Calculated properties

Formula & Symmetry & System & Theory & Result \\
\hline
Ta$_{3}$NbC$_{2}$As$_{2}$ & P3m1 & - & DFT (r2SCAN) & Drude plasma energy ħΩ_p 5.31 eV; rms electron group velocity at E$_{F}$ 7.25 ×10⁵ m/s; ρ$_{0}$ × λ 13.0 ×10⁻¹⁶ Ω m²; lowest plasma frequency ω$_{p}$ 5.11 eV; max. plasma freq. 5.67 eV; resistivity–mean free path product along the best axis 11.9 ×10⁻¹⁶ Ω m² \\
Na$_{17}$Al$_{5}$O$_{16}$ & Cm & - & DFT (r2SCAN) & m$_{h}$* (⊥ bc plane) 4.7 m_e; c-axis hole mass m$_{h}$,c 19 m_e \\
Gd$_{6}$Zn$_{23}$ & Fm$\bar{3}$m & - & DFT (r2SCAN) & calculated density 8.07 g cm⁻³; energy relative to the most stable decomposition products 21 meV atom⁻¹; atomization energy per atom 2.32 eV/atom; DOS at the Fermi level 0.37 per eV per atom \\
FeCo$_{2}$Ga$_{3}$ & P4/mmm & (001) in-plane biaxial strain of +2% & DFT (r2SCAN) & magnetization M 0.5 μB per atom \\